Calculations on NiIn2S4 [Fd-3m] with SevenNet-0 (machine-learned potential) yield a unit cell volume of 1183 Å³, a number of atoms in the cell of 56 and a volume per atom of 21.13 Å³.
With DFT-LDA, we obtain for Mg3BN3 [P4/mmm] a unit-cell volume (7 atoms) of 73.79 Å³.
With HSE06 hybrid DFT, we obtain for HfNi5 [Cmmm] a conventional cell volume of 143.1 Å³ and a number of formula units Z of 2.
With r2SCAN+U, we obtain for theta-Al2O3 a volume of the unit cell (Z = 4) of 187.2 Å³.
Calculations on CdHg2S3 [Cmc2_1] with MACE-MPA-0+D3(BJ) (machine-learned potential) yield a unit-cell volume of 619.9 Å³ and a number of formula units Z of 4.
Calculations on La3Pd2Ge2 [Immm] with r2SCAN meta-GGA yield a unit-cell volume (Z = 2) of 357.0 Å³.
Calculations on Ag16Mg7SnGe8Se32 [P-4] with HSEsol yield a cell volume (64 atoms) of 1626 Å³ and a volume per atom of 25.41 Å³.
With DFT (PBEsol), we obtain for Rb2AgSb [Cmcm] a unit cell volume of 584.3 Å³ and a number of formula units Z of 4.
With DFT (PBE), we obtain for Y2Ga3 [Fdd2] a unit cell volume (Z = 8) of 868.4 Å³.
Calculations on Ru2GaAl [Fm-3m] with PET-OMAD-S (machine-learned potential) yield a volume of the unit cell (16 atoms) of 211.9 Å³.
Calculations on Nb2W2MoC5 [P3m1] with PET-OMat-S (machine-learned potential) yield a unit-cell volume of 109.9 Å³ and a number of atoms in the cell of 10.
With r2SCAN meta-GGA, we obtain for SnPO3F [P1] a unit cell volume (12 atoms) of 203.0 Å³ and a volume per atom of 16.92 Å³.